Within DFT-r2SCAN, monoclinic Ba₂AgAuSb₂ (space group Pc) is found to have an average distance between Ag and its 3 nearest neighbours of 2.771 Å and an average distance between Au and its 3 nearest neighbours of 2.763 Å.